Calculated properties

Compound; Symmetry; Theory; Result
Chevrel-phase TbMo6S8; -; r2SCAN meta-GGA; "bare Drude plasma energy 1.47 eV; minimum unscreened ħω_p over polarizations 1.00 eV; lowest plasmon frequency 21.62 eV; opaque-surface solar absorptance α_sol 60 %; visible light transmittance of a 10 nm film 25 %; spectral width of the indefinite-permittivity range 0.00 eV"
tetragonal HfTa2Mo; P4/mmm; r2SCAN meta-GGA; "bare Drude plasma energy 6.11 eV; minimum unscreened ħω_p over polarizations 4.97 eV; lowest plasmon frequency 13.81 eV; opaque-surface solar absorptance α_sol 39 %; visible light transmittance of a 10 nm film 20 %; spectral width of the indefinite-permittivity range 0.00 eV"
monoclinic Ru2Zn6Ge; C2/m; r2SCAN meta-GGA; "bare Drude plasma energy 4.37 eV; minimum unscreened ħω_p over polarizations 2.75 eV; lowest plasmon frequency 15.69 eV; opaque-surface solar absorptance α_sol 44 %; visible light transmittance of a 10 nm film 23 %; spectral width of the indefinite-permittivity range 0.00 eV"
orthorhombic LuCd3; Cmcm; r2SCAN meta-GGA; "bare Drude plasma energy 5.08 eV; minimum unscreened ħω_p over polarizations 4.23 eV; lowest plasmon frequency 10.50 eV; −ε′/ε″ (633 nm) 0.46; opaque-surface solar absorptance α_sol 35 %; visible light transmittance of a 10 nm film 26 %"
orthorhombic Y3Au4Ge4; Immm; r2SCAN meta-GGA; "bare Drude plasma energy 2.85 eV; minimum unscreened ħω_p over polarizations 1.90 eV; lowest plasmon frequency 13.33 eV; opaque-surface solar absorptance α_sol 47 %; visible light transmittance of a 10 nm film 21 %; spectral width of the indefinite-permittivity range 0.00 eV"
tetragonal TaIr3In2; P4/mmm; r2SCAN meta-GGA; "bare Drude plasma energy 5.80 eV; minimum unscreened ħω_p over polarizations 5.55 eV; lowest plasmon frequency 13.10 eV; −ε′/ε″ (633 nm) 0.15; opaque-surface solar absorptance α_sol 41 %; visible light transmittance of a 10 nm film 27 %"
PtAu8Zn2; C2/m; r2SCAN meta-GGA; "bare Drude plasma energy 7.31 eV; minimum unscreened ħω_p over polarizations 7.07 eV; −ε′/ε″ (633 nm) 1.1; opaque-surface solar absorptance α_sol 26 %; visible light transmittance of a 10 nm film 38 %; spectral width of the indefinite-permittivity range 0.00 eV"
TmRh3B2; P6/mmm; r2SCAN meta-GGA; "bare Drude plasma energy 4.93 eV; minimum unscreened ħω_p over polarizations 2.88 eV; lowest plasmon frequency 13.02 eV; −ε′/ε″ (633 nm) 0.11; opaque-surface solar absorptance α_sol 40 %; visible light transmittance of a 10 nm film 29 %"
LaPt2Ge2; P4/nmm; r2SCAN meta-GGA; "bare Drude plasma energy 4.49 eV; minimum unscreened ħω_p over polarizations 2.21 eV; lowest plasmon frequency 13.55 eV; −ε′/ε″ (633 nm) 0.26; opaque-surface solar absorptance α_sol 43 %; visible light transmittance of a 10 nm film 39 %"
tetragonal ZrCu4Ge2; P42/mnm; r2SCAN meta-GGA; "bare Drude plasma energy 4.01 eV; minimum unscreened ħω_p over polarizations 3.92 eV; lowest plasmon frequency 16.87 eV; opaque-surface solar absorptance α_sol 43 %; visible light transmittance of a 10 nm film 27 %; spectral width of the indefinite-permittivity range 0.00 eV"
Mg5Pd4In4; I4/m; r2SCAN meta-GGA; "bare Drude plasma energy 5.38 eV; minimum unscreened ħω_p over polarizations 4.75 eV; lowest plasmon frequency 11.69 eV; −ε′/ε″ (633 nm) 0.91; opaque-surface solar absorptance α_sol 27 %; visible light transmittance of a 10 nm film 25 %"
Y2RhPd; Pmc21; r2SCAN meta-GGA; "bare Drude plasma energy 3.41 eV; minimum unscreened ħω_p over polarizations 3.14 eV; lowest plasmon frequency 10.61 eV; −ε′/ε″ (633 nm) 0.04; opaque-surface solar absorptance α_sol 44 %; visible light transmittance of a 10 nm film 27 %"